{"compound": "C6Si5Ti", "space_group": "P3m1", "method": "HSE", "theoretical min. direct gap [eV]": 2.314, "harmonic average of the effective mass of holes over crystal directions [m_e]": 0.727, "Hill shear modulus [GPa]": 104.2, "Young's modulus (Voigt–Reuss–Hill average) [GPa]": 269.9, "elastic tensor component C11 [GPa]": 470.2, "elastic tensor component C12 [GPa]": 113.9}
{"compound": "AuK3Sn4", "space_group": "Pmmn", "system": "at p = 1 GPa", "method": "HSE", "theoretical min. direct gap [eV]": 0.966}
{"compound": "AgCsH3", "space_group": "I4/mmm", "method": "HSE", "theoretical min. direct gap [eV]": 2.985, "harmonic average of the effective mass of holes over crystal directions [m_e]": 0.671, "Hill shear modulus [GPa]": 6.97, "Young's modulus (Voigt–Reuss–Hill average) [GPa]": 17.12, "elastic tensor component C11 [GPa]": 20.32, "elastic tensor component C12 [GPa]": 3.38}
{"compound": "GeO4Si", "space_group": "Cmmm", "method": "HSE12s", "theoretical min. direct gap [eV]": 5.815}